{"formula": "NaBaMoN3", "sg": "C2/c", "xc": "r²SCAN", "energy above hull [meV/atom]": 1, "cohesive energy [eV/atom]": 4.63, "density [g/cm³]": 5.39}
{"formula": "CsCl-type MnZn", "xc": "r²SCAN", "wavelength (dip in reflectance) [nm]": 470, "reflectance (dip in reflectance) [%]": 31}
{"formula": "LaGaTeS", "sg": "Pm", "xc": "EV93", "remark": "doubtful", "mean electron mass [electron masses]": 3.41}
{"formula": "HfFe4Pd", "sg": "F-43m", "xc": "r2SCAN with spin–orbit coupling", "orbital moments (spins along a, Hf) [μB]": -0.038, "orbital moments (spins along a, Fe) [μB]": 0.043, "orbital moments (spins along a, Pd) [μB]": 0.045}
{"formula": "Ba3SbN", "sg": "Imma", "case": "no spin", "xc": "r²SCAN", "energy of formation [eV per atom]": -1.03}
{"formula": "CeCu2P2", "sg": "P-3m1", "xc": "r2SCAN shifted to the HSE06 gap", "refractive index at long wavelengths": 4.68, "electronic permittivity": 21.9, "refractive index at 589 nm": 5.28, "birefringence at long wavelengths": 0.132, "birefringence at 589 nm": 0.920, "onset of direct absorption at 1 per μm [eV]": 1.16}
{"formula": "ZnIn6Ga", "sg": "Amm2", "xc": "r²SCAN", "resistivity times mean free path along worst axis [×10⁻¹⁶ Ω m²]": 8.67}
{"formula": "4H-carborundum", "case": "H interstitial next to the Si vacancy", "xc": "HSE", "remark": "v_Si–H_i can rearrange into a lower defect", "transition level above valence band (0/-1) [eV]": 1.44, "transition level below conduction band (0/-1) [eV]": 1.70, "transition level above valence band (-1/-2) [eV]": 2.24, "transition level below conduction band (-1/-2) [eV]": 0.90, "transition level above valence band (-2/-3) [eV]": 2.61, "transition level below conduction band (-2/-3) [eV]": 0.53}
{"formula": "NiP3O9", "sg": "P-1", "xc": "r2SCAN+U", "energy above hull [meV/atom]": 99, "density [g/cm³]": 3.09}
{"formula": "Ca2Pb", "sg": "Pnma", "case": "neutral Ca vacancy (4-fold site), 24-atom cell", "xc": "GGA-PBEsol", "mean outward shift of the defect site's first shell of neighbours [Å]": 0.052, "largest shift of a host atom [Å]": 0.390}
{"formula": "PbZrO4", "sg": "I41/a", "xc": "GW (G0W0@r2SCAN)", "computed least direct gap [eV]": 3.04, "quasiparticle weight at valence top": 0.74, "quasiparticle weight at conduction bottom": 0.79, "computed band gap with spin-orbit coupling [eV]": 3.06, "computed least direct gap with spin-orbit coupling [eV]": 3.06}
{"formula": "Ni3Au3Te8", "sg": "R-3m", "xc": "r2SCAN+rVV10", "electrons per atom (filled shells, Te 5p)": 4.3, "band centre from the Fermi level (filled shells, Te 5p) [eV]": -3.75}
{"formula": "monoclinic HgCdO2 (100)/trigonal Li2CeN2 (0001)", "xc": "r2SCAN+rVV10 with HSE06 band edges", "valence offset (film less substrate) [eV]": -1.43, "conduction offset (film less substrate) [eV]": -2.26}
{"formula": "BaSrMgAsP", "sg": "Cmc21", "xc": "r2SCAN+rVV10", "shear modulus [GPa]": 27.6, "Young's modulus [GPa]": 68.3, "Poisson ratio": 0.24, "density [g/cm³]": 4.06, "hydrostatic bulk modulus [GPa]": 41.7, "universal anisotropy index": 0.50}
{"formula": "sulvanite Cu3NbS4", "sg": "P-43m", "xc": "MS2", "energy of formation [eV per atom]": -0.57}
{"formula": "Sn3Se2S4", "sg": "P-1", "xc": "HSE06@PBE", "computed band gap [eV]": 1.81}
{"formula": "P-4m2 HgCdTe2(001) [zincblende (100)] on P2/c MgWO4(11-1)", "xc": "r2SCAN+rVV10 with HSE06 band edges", "valence offset (film less substrate) [eV]": 3.68, "conduction offset (film less substrate) [eV]": -0.699}
{"formula": "AgCuZnSnTe4", "sg": "I-4", "case": "N incorporated on the Te sublattice, in the growth limit that most favours this defect", "xc": "r2SCAN+rVV10 with HSE06 band edges", "formation energy with Fermi level in mid gap [eV]": 3.30}
{"formula": "Co7Pt3", "sg": "C2/m", "xc": "r²SCAN", "elastic constant (C11) [GPa]": 345, "elastic constant (C12) [GPa]": 175, "elastic constant (C13) [GPa]": 105, "elastic constant (C22) [GPa]": 275, "elastic constant (C23) [GPa]": 185, "elastic constant (C33) [GPa]": 363}
{"formula": "Ba3NpTi2O9", "sg": "P-3m1", "xc": "r2SCAN+U", "computed least direct gap [eV]": 1.67, "computed band gap with spin-orbit coupling [eV]": 1.49}
{"formula": "ZnTi5N6", "sg": "C2/m", "xc": "r²SCAN", "daylight through a 10 nm film [%]": 68, "width of hyperbolic range [eV]": 0.00, "mean interband ε2 from 800 to 2500 nm": 25}
{"formula": "GaSBr", "sg": "Pca21", "xc": "r2SCAN+rVV10", "volume [Å³ per atom]": 26.0}
{"formula": "Y2Zn3(111) surface", "sg": "Cmcm", "xc": "r²SCAN", "remark": "perhaps lowered by a distortion", "surface energy [J/m²]": 1.12}
{"formula": "scandium orthotantalate", "sg": "Pnc2", "xc": "r²SCAN", "energy above hull [meV/atom]": 17, "cohesive energy [eV/atom]": 7.36, "density [g/cm³]": 6.89, "formation energy with spin-orbit coupling [eV/atom]": -3.462}
{"formula": "Ba3Al2In4", "sg": "C2/m", "xc": "SG4", "remark": "doubtful: it includes the strain energy of another functional's geometry", "energy of formation [eV per atom]": -0.36}
{"formula": "tetragonal NbPd3 (112) on top of rhombohedral Ti2O3 (01-12)", "xc": "r2SCAN+rVV10", "work of separation [J/m²]": 2.59, "shortest distance across [Å]": 2.08, "contact potential [eV]": 1.98}
{"formula": "MgNb4VO12", "sg": "P1", "xc": "r2SCAN+U", "gap slope with pressure [meV/GPa]": 0.5, "computed gap slope with log volume [eV]": -0.05, "log moment slope with log volume": 0.25, "hydrostatic bulk modulus [GPa]": 106}
{"formula": "Cs2HgCdF6", "sg": "Fm-3m", "xc": "r²SCAN", "energy above hull [meV/atom]": 1, "cohesive energy [eV/atom]": 3.28, "density [g/cm³]": 6.19, "formation energy with spin-orbit coupling [eV/atom]": -2.459}
{"formula": "monoclinic cobalt diantimonide", "case": "electron transport", "xc": "HSE06 with spin–orbit coupling", "Seebeck coefficient at 300 K (doping 1e+18 per cm³) [μV/K]": 8, "Seebeck coefficient at 300 K (doping 1e+19 per cm³) [μV/K]": 7, "Seebeck coefficient at 300 K (doping 1e+20 per cm³) [μV/K]": -3, "Seebeck coefficient at 300 K (doping 1e+21 per cm³) [μV/K]": -46}
{"formula": "Tl4Ce3MnSe8", "sg": "R-3m", "xc": "r2SCAN+rVV10", "states at the Fermi level per eV per atom of its element (Tl 6s)": 0.004, "states at the Fermi level per eV per atom of its element (Tl 6p)": 0.004, "states at the Fermi level per eV per atom of its element (Ce 5d)": 0.007, "states at the Fermi level per eV per atom of its element (Ce 4f)": 4.71, "states at the Fermi level per eV per atom of its element (Mn 3d)": 0.006, "states at the Fermi level per eV per atom of its element (Se 4p)": 0.008}
{"formula": "Dy2IrRu3Si4", "sg": "C222", "xc": "GGA-PBEsol", "energy of formation [eV per atom]": -0.98}
{"formula": "Ca4V2O9", "sg": "P-3c1", "xc": "r²SCAN", "electron mass (in the ab plane) [m_e]": 40, "electron mass (along c) [m_e]": 5.4}